Au2PdNb (P4/mmm, tetragonal) / r²SCAN / bare Drude plasma energy 5.81 eV / lowest principal unscreened plasma frequency 5.10 eV / lowest plasmon energy 11.34 eV / −Re(ε)/Im(ε) at a wavelength of 633 nm 0.53 / solar absorptance of an opaque sample 33 % / visible light transmittance of a 10 nm film 23 %
BiIn2Sr (P4/mmm, tetragonal) / r2SCAN+rVV10 / bare Drude plasma energy 5.95 eV / lowest principal unscreened plasma frequency 5.79 eV / lowest plasmon energy 11.35 eV / −Re(ε)/Im(ε) at a wavelength of 633 nm 1.0 / solar absorptance of an opaque sample 24 % / visible light transmittance of a 10 nm film 25 %
VTi3 (Fm-3m, cubic) / r²SCAN / bare Drude plasma energy 3.96 eV / lowest plasmon energy 9.06 eV / solar absorptance of an opaque sample 46 % / visible light transmittance of a 10 nm film 31 % / interband ε_2 averaged over 800–2500 nm 31
YbNbB2O6 (R-3, rhombohedral) / r²SCAN / bare Drude plasma energy 0.67 eV / lowest plasmon energy 0.73 eV / width of the transparent region above the plasmon frequency 3.93 eV / solar absorptance of an opaque sample 90 % / visible light transmittance of a 10 nm film 95 % / interband ε_2 averaged over 800–2500 nm 1.0